Task: estimate the r2SCAN meta-GGA result for tetragonal HgLi<sub>4</sub> [I4/m].
Answer: distance between nearest lithium atoms 2.81 Å and NN Li–Hg separation 2.86 Å

Q: What does HSE06 hybrid DFT give for monoclinic ZrMnSe<sub>4</sub> [P2/m]?
A: The theoretical band gap is 0.1 eV.

Task: estimate the r2SCAN with spin–orbit coupling result for holes in rhombohedral HfZnO<sub>3</sub> [R-3c].
Answer: thermoelectric power (TEP) at 600 K with doping of 1e+18 per cubic centimetre 760 μV/K, thermoelectric power (TEP) at 600 K with doping of 1e+19 per cubic centimetre 562 μV/K, thermoelectric power (TEP) at 600 K with doping of 1e+20 per cubic centimetre 366 μV/K and thermoelectric power (TEP) at 600 K with doping of 1e+21 per cubic centimetre 190 μV/K

Q: What does r2SCAN shifted to the HSE06 gap give for orthorhombic LuAP (LuAlO<sub>3</sub>) [Cmcm]?
A: The direct-transition absorption onset at α = 1 × 10⁴ cm⁻¹ is 5.89 eV, the theoretical absorption edge offset above E<sub>g</sub> is 0.63 eV, the direct-transition absorption onset at α = 10 × 10⁴ cm⁻¹ is 7.05 eV, the α at 589 nm (direct transitions only) is 0.00 per μm and the maximum theoretical PV efficiency for a 0.5-micrometer-thick absorber (direct absorption only) is 0.0 %.

Q: What does r2SCAN+rVV10 give for trigonal ErDyGeCl<sub>2</sub> [P3m1]?
A: The lattice strain on going from bulk to free-standing monolayer is -0.2 %, the layer-to-layer distance in the crystal is 9.10 Å and the minimum interlayer atom–atom distance is 3.67 Å.

Q: What does r2SCAN with HSE06 band edges give for a film of Mo on In<sub>2</sub>AsP(001) (remark: this method failed a lab check: a barrier's change between two contacts on one III–V crystal; this method failed a lab check: a barrier's change between two nitrides or other such compounds on Si or Ge)?
A: The Schottky barrier height for electrons is -0.06 eV and the Schottky barrier height for holes is 0.81 eV.

Task: estimate the r2SCAN meta-GGA result for orthorhombic Rh<sub>3</sub>YO<sub>6</sub> [Cmmm].
Answer: relative change in magnetic moment per unit volumetric strain, (dM/M)/(dV/V) 1.77 and bulk modulus under hydrostatic loading 216 GPa

Task: estimate the r2SCAN meta-GGA result for rhombohedral SnPt<sub>6</sub>Ba<sub>2</sub>B [R-3m].
Answer: Sn 5p orbital occupancy per atom 3.0, Sn 5p-band center vs. E<sub>F</sub> (occupied states) -3.67 eV, B 2p orbital occupancy per atom 2.8 and B 2p-band center vs. E<sub>F</sub> (occupied states) -4.71 eV